DFT results

compound; symmetry; system; method; remark; result
Ga7AlO12; P-1; O vacancy, site 2i at 0.45 0.22 0.44; HSE06 hybrid DFT; further charges may be stable; "transition level above valence band (+2/0) 2.93 eV; transition level below conduction band (+2/0) 1.44 eV"
GaAlN2; Pmc21; N on Al's site; r2SCAN with HSE06 band edges; -; "transition level above valence band (+2/+1) 1.04 eV; transition level below conduction band (+2/+1) 3.34 eV; transition level above valence band (+1/0) 2.31 eV; transition level below conduction band (+1/0) 2.07 eV; transition level above valence band (0/-1) 2.48 eV; transition level below conduction band (0/-1) 1.90 eV"
Ba3InSe4Br; I4/mcm; Mg on In's site; DD-RSH-CAM; -; "transition level above valence band (+1/-1) 1.12 eV; transition level below conduction band (+1/-1) 2.61 eV"
CaSi(BO3)2; R-3, #148; point defect Al_Si; r2SCAN with HSE06 band edges; -; "transition level above valence band (0/-1) 1.76 eV; transition level below conduction band (0/-1) 6.09 eV"
Ba3Zr2O7; I4/mmm; Mn on Zr's site; r2SCAN with HSE06 band edges; further charges may be stable; "transition level above valence band (+1/0) 0.73 eV; transition level below conduction band (+1/0) 3.96 eV; transition level above valence band (0/-1) 2.80 eV; transition level below conduction band (0/-1) 1.89 eV; transition level above valence band (-1/-2) 3.48 eV; transition level below conduction band (-1/-2) 1.21 eV"
HgCd2S3; Cmc2_1, #36; point defect S_Hg; r2SCAN+rVV10 with HSE06 band edges; further charges may be stable; "transition level above valence band (+2/+1) 0.15 eV; transition level below conduction band (+2/+1) 1.46 eV; transition level above valence band (+1/0) 0.65 eV; transition level below conduction band (+1/0) 0.96 eV; transition level above valence band (0/-2) 1.46 eV; transition level below conduction band (0/-2) 0.15 eV"
calcite-type InBO3; -; point defect Be_B; r2SCAN with HSE06 band edges; further charges may be stable; "transition level above valence band (0/-1) 1.63 eV; transition level below conduction band (0/-1) 3.07 eV"
Bi12GeO20; I23, #197; vanadium replacing Ge; r2SCAN with HSE06 band edges; further charges may be stable; transition level above valence band (+1/0) 3.04 eV
melt-quenched amorphous Al2O3; -; point defect Al_i, site-to-site average; HSE06 hybrid DFT; "this method failed its lab check; a learned potential made the glass"; "transition level above valence band (+3/+2) 3.79 eV; transition level below conduction band (+3/+2) 1.67 eV; transition level above valence band (+2/+1) 3.38 eV; transition level below conduction band (+2/+1) 2.08 eV; transition level above valence band (+3/+1) 3.59 eV; transition level below conduction band (+3/+1) 1.88 eV"
3C-SiC; F-43m; Sn on C's site; r2SCAN with HSE06 band edges; -; "transition level above valence band (+3/+2) 0.32 eV; transition level below conduction band (+3/+2) 1.91 eV; transition level above valence band (+2/+1) 0.68 eV; transition level below conduction band (+2/+1) 1.55 eV; transition level above valence band (+1/0) 1.12 eV; transition level below conduction band (+1/0) 1.11 eV"
LiTbSe2; R-3m; As on Se's site; HSE06 hybrid DFT; "further charges may be stable; 4f levels left out"; "transition level above valence band (+3/0) 0.36 eV; transition level below conduction band (+3/0) 1.94 eV; transition level above valence band (0/-1) 0.68 eV; transition level below conduction band (0/-1) 1.62 eV"
Ge3F8; P2_1/c, #14; point defect V_Ge, reduced coordinates (0.37, 0.09, 0.33), position 4e; r2SCAN+rVV10 with HSE06 band edges; further charges may be stable; "transition level above valence band (0/-2) 2.11 eV; transition level below conduction band (0/-2) 3.76 eV"
CaCuAs; P63/mmc; Ca vacancy; HSE06 hybrid DFT; -; "transition level above valence band (0/-1) 0.00 eV; transition level below conduction band (0/-1) 0.52 eV; transition level above valence band (-1/-2) 0.03 eV; transition level below conduction band (-1/-2) 0.49 eV"